Computed values

Compound; Space group; Theory; Remark; Result
B₂Li₂S₅; Cmcm; r2SCAN+rVV10; -; magnetic moment 0.00 μB per formula unit
Fe₄LaSc; F4̄3m; RPBE; another spin order may be lower; magnetic moment per formula unit 7.51 μB
cubic perovskite barium metastannate; -; r2SCAN meta-GGA; -; total magnetic moment per formula unit 0.00 μB
BiLiO₆Si₂; C2/c; r2SCAN meta-GGA; -; total spin moment 0.00 μB/formula unit
K₂NbO₆Sb; I4/mmm; r2SCAN meta-GGA; -; magnetic moment 0.00 μB per formula unit
BCoNb; Pmma; r2SCAN meta-GGA; the magnetic order is undecided; total moment μ_tot 0.00 μB per formula unit
BrCaCl₅Mn; P1; rVV10; another spin order may be lower; magnetic moment 3.00 μB/formula unit
AgAlMg₂Po₄; I4̄2m; r2SCAN meta-GGA; -; magnetic moment 0.00 μB per formula unit
NaPb₂SbTe₄; C2/m; r2SCAN meta-GGA; -; net magnetisation per formula unit 0.00 Bohr magnetons
CoPt3; I4/mmm; r2SCAN-L; -; total spin moment per formula unit 2.81 μB
AuCuI₄; P4₂/mcm; HSE06 hybrid DFT; -; magnetic moment 0.00 μB per formula unit
Li₃Te; Fm3̄m; DFT (PBE); -; total spin moment 0.00 μB per formula unit